First-principles data

formula  functional  remark  result
a-Al₀.₇₄Sr₀.₂₆O₁.₃₇  r2SCAN+rVV10  a learned potential made the glass  specific heat capacity in the harmonic approximation at 100 K 0.238 J g⁻¹ K⁻¹; specific heat capacity in the harmonic approximation at 150 K 0.367 J g⁻¹ K⁻¹; specific heat capacity in the harmonic approximation at 200 K 0.474 J g⁻¹ K⁻¹; specific heat capacity in the harmonic approximation at 250 K 0.561 J g⁻¹ K⁻¹; specific heat capacity in the harmonic approximation at 300 K 0.629 J g⁻¹ K⁻¹; specific heat capacity in the harmonic approximation at 400 K 0.723 J g⁻¹ K⁻¹
a-Al₀.₇₈Zr₀.₂₂O₁.₆₁  r2SCAN+rVV10  a learned potential made the glass  specific heat capacity in the harmonic approximation at 100 K 0.198 J g⁻¹ K⁻¹; specific heat capacity in the harmonic approximation at 150 K 0.343 J g⁻¹ K⁻¹; specific heat capacity in the harmonic approximation at 200 K 0.470 J g⁻¹ K⁻¹; specific heat capacity in the harmonic approximation at 250 K 0.573 J g⁻¹ K⁻¹; specific heat capacity in the harmonic approximation at 300 K 0.652 J g⁻¹ K⁻¹; specific heat capacity in the harmonic approximation at 400 K 0.760 J g⁻¹ K⁻¹
amorphous zirconium aluminum oxynitride (Al/(Zr+Al) = 0.39, N/(N+O) = 0.44)  r2SCAN+rVV10  a learned potential made the glass  specific heat capacity in the harmonic approximation at 500 K 0.609 J g⁻¹ K⁻¹; specific heat capacity in the harmonic approximation at 600 K 0.633 J g⁻¹ K⁻¹
a-Si₀.₅₂Al₀.₂₈P₀.₂O₁.₉₆  r2SCAN+rVV10  a learned potential made the glass  specific heat capacity in the harmonic approximation at 100 K 0.267 J g⁻¹ K⁻¹; specific heat capacity in the harmonic approximation at 150 K 0.417 J g⁻¹ K⁻¹; specific heat capacity in the harmonic approximation at 200 K 0.545 J g⁻¹ K⁻¹; specific heat capacity in the harmonic approximation at 250 K 0.652 J g⁻¹ K⁻¹; specific heat capacity in the harmonic approximation at 300 K 0.742 J g⁻¹ K⁻¹; specific heat capacity in the harmonic approximation at 400 K 0.879 J g⁻¹ K⁻¹
a-Si₀.₁₈Sb₀.₂₁S₀.₆₁  r2SCAN+rVV10  a learned potential made the glass  specific heat capacity in the harmonic approximation at 500 K 0.470 J g⁻¹ K⁻¹; specific heat capacity in the harmonic approximation at 600 K 0.478 J g⁻¹ K⁻¹
a-Si–B–C (5 at.% Si, 10 at.% B and 85 at.% C, ρ = 3.046 g/cm³)  r2SCAN+rVV10  a learned potential made the glass  specific heat capacity in the harmonic approximation at 100 K 0.0770 J g⁻¹ K⁻¹; specific heat capacity in the harmonic approximation at 150 K 0.203 J g⁻¹ K⁻¹; specific heat capacity in the harmonic approximation at 200 K 0.365 J g⁻¹ K⁻¹; specific heat capacity in the harmonic approximation at 250 K 0.540 J g⁻¹ K⁻¹; specific heat capacity in the harmonic approximation at 300 K 0.711 J g⁻¹ K⁻¹; specific heat capacity in the harmonic approximation at 400 K 1.01 J g⁻¹ K⁻¹